Within rev-vdW-DF2, TlBiO2 (No. 160) is found to have a net moment of 0.00 μB/formula unit.
Ca3IrO6 (No. 225) was studied in TPSS (remark: another spin order may be lower), where its net moment equals 2.38 μB/formula unit.
MnThI6 (No. 148) was studied in r2SCAN+rVV10, where its net moment equals 0.00 μB/formula unit.
Zr3Co6Al2In (No. 71) was studied in rVV10 (remark: another spin order may be lower), where its total spin moment equals 3.01 μB per formula unit.
Mn2GeO6 (No. 162) was studied in DFT (r2SCAN), where its net moment equals 0.00 μB/formula unit.
CaHgMo2O8 (No. 82) was studied in r2SCAN+rVV10, where its total magnetic moment per formula unit equals 0.00 μB.
CuTiTeO6 (No. 15) was studied in r2SCAN+U, where its total spin moment equals 0.00 μB/formula unit.
Within HSEsol, Ti2PdAg (No. 225) (remark: another spin order may be lower) is found to have a net magnetic moment per formula unit of 3.00 μB.
AlWF6 (No. 2) was studied in r2SCAN+U, where its net moment equals 0.00 μB/formula unit.
CoPtNi5 (No. 160) was studied in DFT (r2SCAN) (remark: another spin order may be lower), where its total magnetic moment equals 5.96 μB/formula unit.
Within DFT (r2SCAN), alpha-ThC2 is found to have a net magnetic moment per formula unit of 0.00 μB.
FeCoPt2 (No. 216) was studied in DFT (r2SCAN) (remark: another spin order may be lower), where its magnetic moment equals 5.80 μB per formula unit.
Pd6PH2 (P2221) was studied in DFT (r2SCAN), where its magnetic moment equals 0.00 μB per formula unit.
La3ScO6 (No. 206) was studied in DFT (r2SCAN), where its net moment per formula unit equals 0.00 μB.
MgTiNi2Sb2 (No. 122) was studied in DFT (r2SCAN), where its magnetic moment per formula unit equals 0.00 μB.
Nb3WFe2 (No. 123) was studied in DFT (PBEsol) (remark: another spin order may be lower), where its total magnetic moment equals 1.60 μB/formula unit.
Within DFT (r2SCAN), CuHgTe2 (No. 122) is found to have a magnetic moment per formula unit of 0.00 μB.
Mg4ReN4 (No. 215) was studied in DFT (PBE) (remark: another spin order may be lower), where its magnetic moment equals 2.11 μB per formula unit.
Within r2SCAN+rVV10, La2AlSe5 (No. 14) is found to have a total magnetic moment of 0.00 μB per formula unit.
Within r2SCAN+rVV10, KICl2 (No. 205) is found to have a total magnetic moment of 0.00 μB/formula unit.
Within hybrid DFT (HSE06), Ba3Ta4O12 (No. 229) is found to have a net magnetic moment of 0.00 μB per formula unit.
Rb2LiVO4 (No. 70) was studied in DFT (r2SCAN), where its magnetic moment per formula unit equals 0.00 μB.
Within r2SCAN+rVV10, K2Bi(BO3)(CO3) (R-3m) is found to have a total magnetic moment of 0.00 μB per formula unit.
Within r2SCAN+rVV10, WSb7Te16F48 (P1) is found to have a net moment per formula unit of 0.00 μB.
Fe3InCd2 (No. 123) was studied in hybrid DFT (HSE06) (remark: another spin order may be lower), where its magnetic moment equals 8.37 μB per formula unit.
Fe3GePo2 (No. 194) was studied in DFT (r2SCAN) (remark: the magnetic order is undecided), where its magnetic moment equals 7.15 μB/formula unit.
Within DFT (r2SCAN), Ba4ZrSb4 (No. 2) is found to have a net moment per formula unit of 0.00 μB.
Co6Pd3C (No. 194) was studied in DFT (r2SCAN), where its net moment equals 12.11 μB per formula unit.
Within DFT (r2SCAN), FeNi2B (No. 62) is found to have a magnetic moment of 3.29 μB per formula unit.
Sr3BiO (No. 221) was studied in r2SCAN+rVV10, where its net magnetic moment equals 0.00 μB/formula unit.
Within mBEEF, Cu2CrScO4 (No. 12) is found to have a magnetic moment per formula unit of 0.00 μB.
Within DFT (r2SCAN), YNi2Ga2 (No. 129) is found to have a total magnetic moment of 0.00 μB per formula unit.